Calculated properties

- tetragonal Ca3BN3 [P4/mmm, no. 123]: r²SCAN thermal pressure at 300 K (a) 3.3 MPa/K, thermal pressure at 300 K (b) 3.3 MPa/K, thermal pressure at 300 K (c) 2.7 MPa/K
- barium tetragermanate-type BaSi4O9 [P321, no. 150]: r²SCAN thermal pressure at 300 K (a) 1.7 MPa/K, thermal pressure at 300 K (b) 1.7 MPa/K, thermal pressure at 300 K (c) 1.6 MPa/K